| Crystal | Symmetry | System | Theory | Remark | Result |
|---|---|---|---|---|---|
| Sr4NbSb3O14 | Cm | (001) biaxial strain, ε = -2% | PBEsol | - | strain energy per atom 10.29 meV per atom; direction-averaged in-plane stress σip (positive for tension) -5.763 GPa |
| Ca2ScHfBi4 | P2/m | - | r2SCAN+rVV10 | - | Vzz at the Sc nucleus -0.69 ×10²¹ V/m²; Sc quadrupolar asymmetry parameter ηQ 0.55; abs(CQ) for Sc 3.67 MHz; highest Sc NQR frequency 0.761 MHz; Vzz at the Hf nucleus -3.78 ×10²¹ V/m²; Hf quadrupolar asymmetry parameter ηQ 0.85 |
| NbV2Ga3 | Cmmm | - | r2SCAN | - | ωp 3.64 eV; rms Fermi velocity ⟨v_F²⟩^(1/2) 4.10 ×10⁵ m/s; ρ0 × λ 16.6 ×10⁻¹⁶ Ω m²; minimum plasma energy ħω_p 3.13 eV; Drude plasma energy (maximum over directions) 3.96 eV; ρ × λ (best axis) 14.0 ×10⁻¹⁶ Ω m² |
| RbNCl | P21/c | - | HSE06 | - | computed minimum direct band gap 5.60 eV; computed band-gap energy (incl. SOC) 5.56 eV |
| Pm-3m YPd3(110) on R3m BaTiO3(11-20) | - | - | r2SCAN+rVV10 | this method failed a lab check: work of separation | work of separation 1.88 J/m^2 |
| monoclinic As2Te3(100)/cubic CaF2(111) interface | - | - | r2SCAN+rVV10 | - | work of separation 0.18 J/m^2; minimum distance across the interface d_min 3.07 Å; interface dipole Δ -0.08 eV |
| tetragonal YSi2(001)/cubic LiCl(100) interface | - | - | r2SCAN+rVV10 | - | minimum distance across the interface d_min 2.80 Å; interface dipole Δ 0.85 eV |
| SrPdAs | P-6m2 | - | r2SCAN | - | real part ε1 of the complex permittivity for 633 nm light 2.9; ε2 at 633 nm 8.8 |
| Ba2CuSi2O7 | C2/c | - | r2SCAN | - | convex hull distance ΔE_hull 34 meV per atom; cohesive energy Ec 5.90 eV/atom; density 4.67 g/cm3 |
| InSb2S4F | C2/m | (20-1) surface, ending in F over In, from the bulk band edges | r2SCAN+rVV10 | - | surface EA 4.85 eV |
| C15 ZrCr2 | - | - | PBEsol | - | C33 265 GPa; C44 58.9 GPa; C66 58.9 GPa |
| C8H4N8Tl2 | C2/c | - | r2SCAN+rVV10 | - | occupation n_6s per Tl atom 1.9; occupied Tl 6s band centre relative to the VBM -3.10 eV; occupation n_6p per Tl atom 0.6; occupied Tl 6p band centre relative to the VBM -3.67 eV; occupation n_2p per C atom 2.8; occupied C 2p band centre relative to the VBM -5.00 eV |